Calculated properties

SnTiO4 (I4_1md, tetragonal) / r2SCAN+rVV10 / unit cell volume: 268.8 Å³ / number of atoms in the cell: 24
PtSiS (P2_13, cubic) / r2SCAN meta-GGA / volume of the conventional unit cell: 196.0 Å³ / number of formula units Z: 4 / volume per atom: 16.33 Å³
Sn2ScN3 (P-3m1, trigonal) / HSE06 hybrid DFT / conventional cell volume (6 atoms): 78.68 Å³
Zr2HfN3 (P2_1/m, monoclinic) / GGA-PBE / unit-cell volume: 143.9 Å³ / number of formula units Z: 2
TiFe3NaO7 (C2, monoclinic) / r2SCAN+U / unit cell volume: 315.8 Å³ / number of formula units Z: 2
Sr2HfRuO6 (P4/mmm) / r2SCAN meta-GGA / unit-cell volume (Z = 1): 131.0 Å³
IrCo (Pm) / PET-OMat-S (machine-learned potential) / unit cell volume (6 atoms): 77.50 Å³ / volume per atom: 12.92 Å³
K2MnH6 (Fm-3m) / SevenNet-0 (machine-learned potential) / volume of the conventional unit cell (Z = 4): 507.5 Å³
ZnTiLa2Sb2O2 (P-4m2, tetragonal) / HSE06 hybrid DFT / volume of the unit cell (8 atoms): 171.3 Å³
SnSiGe4N8 (C2/m, monoclinic) / GGA-PBEsol / unit cell volume: 285.9 Å³ / number of formula units Z: 2
Nb2NiBi (P21/m) / HSE06 hybrid DFT / conventional cell volume: 143.5 Å³ / number of formula units Z: 2 / volume per atom: 17.94 Å³
CsBeBr3 (Cmc21) / r2SCAN meta-GGA / unit-cell volume: 675.9 Å³ / number of atoms in the cell: 20